First-principles data

compound; symmetry; case; method; remark; result
4H-SiC; P63mc; As on Si's site next to interstitial H; r2SCAN meta-GGA; -; (2+/0) CTL above the VBM 0.95 eV
tetragonal BaCu2O2; I4_1/amd, tetragonal; Fe_Cu; DD-RSH-CAM; -; "(2+/+) CTL above the VBM 0.69 eV; (2+/+) CTL below the CBM 2.83 eV; (+/0) CTL above the VBM 2.40 eV; donor ionization energy (+/0) 1.12 eV"
monoclinic SiSe2; P2_1/c, monoclinic; Si_i; r²SCAN+rVV10 with HSE06 band edges; -; "(2+/+) CTL above the VBM 1.04 eV; (2+/+) CTL below the CBM 2.21 eV; (+/0) CTL above the VBM 1.08 eV; donor ionization energy (+/0) 2.16 eV; acceptor ionization energy (0/-) 2.51 eV; (0/-) CTL below the CBM 0.74 eV"
Li3SbO4; P2/c; W on Sb's site; DD-RSH-CAM; -; "(+/0) CTL above the VBM 4.76 eV; acceptor ionization energy (0/-) 6.79 eV"
SrP3; C2/m; interstitial H; HSE06 hybrid DFT; further charges may be stable; "(+/-) CTL above the VBM 0.91 eV; (+/-) CTL below the CBM 0.05 eV"
Zn2TiO4; P4322; N on O's site, site 8d at 0.02 0.26 0.25; HSE06 hybrid DFT; -; "(3+/2+) CTL above the VBM 0.82 eV; (3+/2+) CTL below the CBM 3.34 eV; (2+/+) CTL above the VBM 1.15 eV; (2+/+) CTL below the CBM 3.01 eV; (+/0) CTL above the VBM 1.24 eV; donor ionization energy (+/0) 2.92 eV"
monoclinic NaErO2; C2/c, monoclinic; N_O, 8f site, fractional coordinates 0.23, 0.31, 0.71; r²SCAN with HSE06 band edges; 4f levels left out; "(+/0) CTL above the VBM 1.30 eV; donor ionization energy (+/0) 4.57 eV"
Si2N2O; Cmc21; Al on Si's site next to a vacancy of O; HSE06 hybrid DFT; -; "(+/-) CTL above the VBM 2.12 eV; (+/-) CTL below the CBM 4.48 eV"
orthorhombic K2TiO3; Cmcm, orthorhombic; V_O, on the 8e position, fractional coordinates 0.37, 0, 0; HSE06 hybrid DFT; further charges may be stable; "(2+/+) CTL above the VBM 3.00 eV; (2+/+) CTL below the CBM 2.19 eV; (+/0) CTL above the VBM 3.72 eV; donor ionization energy (+/0) 1.47 eV"
c-In2O3; -; Zr_In-V_In; HSE06 hybrid DFT; "Zr_In–v_In(+2) can rearrange into a lower defect; the host may rearrange around Zr_In–v_In(+2); the host may rearrange around Zr_In–v_In(+1)"; "(2+/+) CTL above the VBM 0.53 eV; (2+/+) CTL below the CBM 2.07 eV"
ErPO4; I41/amd; O vacancy; DD-RSH-CAM; "further charges may be stable; 4f levels left out"; "(2+/0) CTL above the VBM 4.52 eV; (2+/0) CTL below the CBM 5.60 eV; (0/2-) CTL above the VBM 8.48 eV; (0/2-) CTL below the CBM 1.63 eV"
tetragonal In2AlAs3; I-4m2, tetragonal; C_As, Wyck. 4f, x/a = 0, y/b = 0.5, z/c = 0.57; HSE06 hybrid DFT; -; "acceptor ionization energy (0/-) 0.03 eV; (0/-) CTL below the CBM 1.09 eV"
alpha-Al2O3; R-3c; Ge on Al's site next to Ti on Al's site; PBE0; -; "(2+/+) CTL above the VBM 3.99 eV; (+/-) CTL above the VBM 5.94 eV; (-/2-) CTL above the VBM 7.09 eV"
orthorhombic CaGe2O5; -; La_Ca; r²SCAN with HSE06 band edges; -; "(+/0) CTL above the VBM 4.83 eV; donor ionization energy (+/0) 0.04 eV"
cubic YInF6; Fm-3m, cubic; S_F; r²SCAN with HSE06 band edges; further charges may be stable; "(3+/2+) CTL above the VBM 2.16 eV; (3+/2+) CTL below the CBM 6.14 eV; (2+/+) CTL above the VBM 2.39 eV; (2+/+) CTL below the CBM 5.90 eV; (+/0) CTL above the VBM 3.57 eV; donor ionization energy (+/0) 4.73 eV"
SrNb2O6; P21/c; Nb vacancy, site 4e at 0.48 0.03 0.36; HSE06 hybrid DFT; -; "(0/2-) CTL above the VBM 2.40 eV; (0/2-) CTL below the CBM 2.13 eV; (2-/5-) CTL above the VBM 2.41 eV; (2-/5-) CTL below the CBM 2.12 eV"